Calculated properties

Formula  Space group  Case  Functional  Remark  Result
MgTiAuIn  P4mm  -  r2SCAN  -  indium 5p occupation number per atom 2.7; indium 5p band centre (filled states only, Fermi level at zero) -3.09 eV
Ba8Au3N  C222  -  r2SCAN  -  DOS at the Fermi level 0.66 per eV per atom
monoclinic CoTiZr  #11  -  r2SCAN  -  mean Bader effective charge QB of Zr 1.15 e; mean Bader effective charge QB of Ti 0.71 e; mean Bader effective charge QB of Co -1.86 e
Si  -  silicon–indium defect pair (Si_i–In_Si)  HSE06  -  (+1/0) donor level above the valence band 1.13 eV; (+1/0) donor level below the conduction band 0.01 eV
trigonal O6PoPtRa  #149  -  r2SCAN  -  average Bader volume of Ra 30.6 Å3; average Bader volume of Pt 12.4 Å3; average Bader volume of Po 13.0 Å3; average Bader volume of O 15.8 Å3
cubic CdSe(100) grown on InAs(100), fit 3  -  -  r2SCAN+rVV10  -  smallest atom-to-atom distance between the two slabs 2.59 Å
Al(100) grown on Cu2ZnSiTe4(001)  -  -  r2SCAN+rVV10  -  shortest nearest-neighbour distance across the interface 2.45 Å; interfacial dipole 0.0456 eV
tetragonal Cu2S4SnZn  #82  119Sn Mössbauer spectrum  r2SCAN  -  isomeric shift of Sn referred to CaSnO3 or SnO2 1.63 mm/s; Sn quadrupole splitting 0.05 mm/s; electric field gradient Vzz at Sn -0.64 ×10²¹ V/m²; η of the EFG at Sn 0.00
orthorhombic CsErSe3Zn  #63  aluminum at the zinc position (AlZn), defect formation energy minimized over growth conditions  r2SCAN+rVV10 with HSE06 band edges  further charges may be stable  formation energy at the VBM for charge state +1 -1.49 eV; formation energy at the VBM for charge state -1 4.10 eV
cubic Cr6GaSi  #200  -  r2SCAN  -  cell volume per atom 12.4 Å^3/atom
Sr2Pt7In12  P-6  -  r2SCAN  -  mean Bader effective charge QB of Sr 1.44 e; mean Bader effective charge QB of Pt -1.36 e; mean Bader effective charge QB of In 0.55 e
tetragonal Cu3P8Zr4  #115  -  r2SCAN  -  product of resistivity and electron mean free path along the least favourable axis 109 ×10⁻¹⁶ Ω m²